First-principles data

formula	symmetry	case	method	result
BaIrZn2Sn	#123	Mössbauer signal from 119Sn nuclei	r2SCAN	isomer shift against CaSnO3 or SnO2 (Sn) 2.03 mm/s; quadrupole splitting (Sn) 2.62 mm/s; field gradient Vzz (Sn) -31.7 ×10²¹ V/m²; field gradient's asymmetry (Sn) 0.00
Au6Sn2Sb	#12	Mössbauer signal from 119Sn nuclei	r2SCAN	isomer shift against CaSnO3 or SnO2 (Sn) 2.54 mm/s; quadrupole splitting (Sn) 0.93 mm/s; field gradient Vzz (Sn) -10.9 ×10²¹ V/m²; field gradient's asymmetry (Sn) 0.39
SnGe2Se3	#11	Mössbauer signal from 119Sn nuclei	r2SCAN+rVV10	isomer shift against CaSnO3 or SnO2 (Sn) 2.93 mm/s; quadrupole splitting (Sn) 1.17 mm/s; field gradient Vzz (Sn) -13.1 ×10²¹ V/m²; field gradient's asymmetry (Sn) 0.71
Rb3NpSn2Te6	#12	Mössbauer signal from 119Sn nuclei	r2SCAN+rVV10	isomer shift against CaSnO3 or SnO2 (Sn) 3.25 mm/s; quadrupole splitting (Sn) 0.09 mm/s; field gradient Vzz (Sn) -1.13 ×10²¹ V/m²; field gradient's asymmetry (Sn) 0.06
RbSnSeS2	P-1	119Sn Mössbauer spectrum	r2SCAN+rVV10	isomer shift against CaSnO3 or SnO2 (Sn) 1.34 mm/s; quadrupole splitting (Sn) 0.48 mm/s; field gradient Vzz (Sn) -5.64 ×10²¹ V/m²; field gradient's asymmetry (Sn) 0.39
In3Sn2GeTe6	C2/m	119Sn Mössbauer spectrum	r2SCAN+rVV10	isomer shift against CaSnO3 or SnO2 (Sn) 3.30 mm/s; quadrupole splitting (Sn) 0.05 mm/s
Ta6AlSn	#200	Mössbauer signal from 119Sn nuclei	r2SCAN	isomer shift against CaSnO3 or SnO2 (Sn) 1.30 mm/s; quadrupole splitting (Sn) 0.00 mm/s
Y3NiGa3Sn2	#189	Mössbauer signal from 119Sn nuclei	r2SCAN	isomer shift against CaSnO3 or SnO2 (Sn) 1.89 mm/s; quadrupole splitting (Sn) 1.49 mm/s; field gradient Vzz (Sn) -18.0 ×10²¹ V/m²; field gradient's asymmetry (Sn) 0.00
BaLaMnSnO6	#8	Mössbauer signal from 119Sn nuclei	r2SCAN	isomer shift against CaSnO3 or SnO2 (Sn) 0.21 mm/s; quadrupole splitting (Sn) 0.85 mm/s; field gradient Vzz (Sn) -10.2 ×10²¹ V/m²; field gradient's asymmetry (Sn) 0.18
CdSnTeO6	#150	Mössbauer signal from 119Sn nuclei	r2SCAN	isomer shift against CaSnO3 or SnO2 (Sn) 0.09 mm/s; quadrupole splitting (Sn) 0.21 mm/s; field gradient Vzz (Sn) -2.50 ×10²¹ V/m²; field gradient's asymmetry (Sn) 0.39
Sc4SnSiC2	#187	Mössbauer signal from 119Sn nuclei	r2SCAN	isomer shift against CaSnO3 or SnO2 (Sn) 2.25 mm/s; quadrupole splitting (Sn) 3.20 mm/s; field gradient Vzz (Sn) -38.6 ×10²¹ V/m²; field gradient's asymmetry (Sn) 0.00
Zr3Sn2S8	#12	Mössbauer signal from 119Sn nuclei	r2SCAN+rVV10	isomer shift against CaSnO3 or SnO2 (Sn) 3.80 mm/s; quadrupole splitting (Sn) -0.37 mm/s; field gradient Vzz (Sn) 3.89 ×10²¹ V/m²; field gradient's asymmetry (Sn) 0.96
SrSn(AsO4)2	#147	Mössbauer signal from 119Sn nuclei	r2SCAN	isomer shift against CaSnO3 or SnO2 (Sn) -0.06 mm/s; quadrupole splitting (Sn) 0.39 mm/s; field gradient Vzz (Sn) -4.75 ×10²¹ V/m²; field gradient's asymmetry (Sn) 0.00
PdAu2Sn2Sb2	C2/m	119Sn Mössbauer spectrum	r2SCAN	isomer shift against CaSnO3 or SnO2 (Sn) 2.38 mm/s; quadrupole splitting (Sn) -1.19 mm/s; field gradient Vzz (Sn) 14.3 ×10²¹ V/m²; field gradient's asymmetry (Sn) 0.12